{"formula": "BiAg5Ba2Se6", "sg": "C2/m", "xc": "r2SCAN", "conventional cell volume [Å³]": 735.4, "number of formula units Z": 2}
{"formula": "HfRb2ClBr5", "sg": "I4mm", "xc": "PET-OMAD-S (machine-learned potential)", "cell volume V [Å³]": 584.0, "number of formula units Z": 2}
{"formula": "α-MgH2", "sg": "P42/mnm", "xc": "r2SCAN", "conventional cell volume (Z = 2) [Å³]": 59.78}
{"formula": "Al3In5N8", "sg": "Cm", "xc": "r2SCAN", "unit cell volume [Å³]": 430.4, "number of formula units Z": 2}
{"formula": "Hg4Se3S", "sg": "P-43m", "xc": "revPBE", "cell volume V [Å³]": 246.9, "number of atoms in the cell": 8}
{"formula": "CuTa", "sg": "P-6m2", "xc": "r2SCAN", "unit cell volume [Å³]": 30.57, "number of atoms in the cell": 2}
{"formula": "ZnMg3Hg2Be6Te12", "sg": "Cm", "xc": "HSE06", "cell volume [Å³]": 1325, "number of atoms in the cell": 48, "volume per atom [Å³]": 27.61}
{"formula": "AlMo4C3", "sg": "P63/mmc", "xc": "PET-OMat-S (machine-learned potential)", "unit cell volume [Å³]": 192.3, "number of atoms in the cell": 16}
{"formula": "Cd2SeTe", "sg": "R-3m", "xc": "LDA", "unit-cell volume (hexagonal axes) [Å³]": 283.7, "number of formula units Z": 3}
{"formula": "Ni2La8C", "sg": "C2/m", "xc": "r2SCAN", "cell volume (22 atoms) [Å³]": 666.8}
{"formula": "PtIr2", "sg": "Immm", "xc": "r2SCAN", "unit-cell volume [Å³]": 87.30, "number of atoms in the cell": 6}
{"formula": "L12 SnPt3", "sg": "Pm-3m", "xc": "PBEsol", "volume of the conventional unit cell [Å³]": 64.31, "number of atoms in the cell": 4}